compound  symmetry  method  thermopower of the undoped material at 900 K assuming DOS-proportional scattering [μV K⁻¹]
BeP$_{2}$ (beryllium diphosphide)  C2/c, no. 15  HSE06 + SOC  233